{"formula": "BaAuGa₃", "sg": "I4mm", "xc": "r²SCAN", "unscreened plasma energy of free electrons [eV]": 5.39, "least unscreened plasma energy over polarisations [eV]": 4.47, "lowest plasmon [eV]": 11.84, "plasmonic quality −ε1/ε2 at 633 nm": 0.71, "sunlight absorbed by an opaque piece [%]": 37, "daylight through a 10 nm film [%]": 33}